First-principles data

calcite-type CdCO3 was studied in the study of doping limits (r²SCAN, against HSE06's band edges), where its p-type doping limit relative to the valence band maximum equals 0.39 eV and its EC − EF at the n-type doping limit equals 0.51 eV.